1. Bi1 Cr1 O6 Ti1 (space group P42nm, No. 102): r²SCAN+U and HSE06 (remark: signs depend on the cell's orientation) piezoelectric stress coefficient e15 -0.79 C/m2, piezoelectric stress coefficient e31 -0.54 C/m2, piezoelectric stress coefficient e33 0.24 C/m2
2. wurtzite-stannite Cu2ZnSiSe4: r²SCAN (remark: signs depend on the cell's orientation) piezoelectric stress coefficient e15 0.00 C/m2, piezoelectric stress coefficient e24 -0.01 C/m2, piezoelectric stress coefficient e31 -0.04 C/m2, piezoelectric stress coefficient e32 -0.06 C/m2, piezoelectric stress coefficient e33 0.06 C/m2
3. As1 Rh1 S1 (space group Pca21, No. 29): r²SCAN (remark: signs depend on the cell's orientation) piezoelectric stress coefficient e15 -0.16 C/m2, piezoelectric stress coefficient e24 -0.04 C/m2, piezoelectric stress coefficient e31 -0.17 C/m2, piezoelectric stress coefficient e32 0.10 C/m2, piezoelectric stress coefficient e33 0.14 C/m2
4. Ga1 N1 O1 Zn1 (space group Pmc21, No. 26): r²SCAN (remark: signs depend on the cell's orientation) piezoelectric stress coefficient e15 -0.26 C/m2, piezoelectric stress coefficient e24 -0.44 C/m2, piezoelectric stress coefficient e31 -0.40 C/m2, piezoelectric stress coefficient e32 -0.42 C/m2, piezoelectric stress coefficient e33 1.10 C/m2
5. Li3 O4 V1 (space group Pmn21, No. 31): r²SCAN (remark: signs depend on the cell's orientation) piezoelectric stress coefficient e15 0.15 C/m2, piezoelectric stress coefficient e24 0.18 C/m2, piezoelectric stress coefficient e31 0.33 C/m2, piezoelectric stress coefficient e32 0.29 C/m2, piezoelectric stress coefficient e33 -0.72 C/m2
6. Ge3 Se4 Sr1 (space group Pm, No. 6): r²SCAN+rVV10 and r²SCAN (remark: signs depend on the cell's orientation) piezoelectric stress coefficient e31 0.40 C/m2, piezoelectric stress coefficient e32 -0.23 C/m2, piezoelectric stress coefficient e33 -0.69 C/m2, piezoelectric stress coefficient e35 -0.19 C/m2
7. Ba1 Mg1 O7 Si2 Sr1 (space group P21, No. 4): r²SCAN (remark: signs depend on the cell's orientation) piezoelectric stress coefficient e34 -0.02 C/m2, piezoelectric stress coefficient e36 0.07 C/m2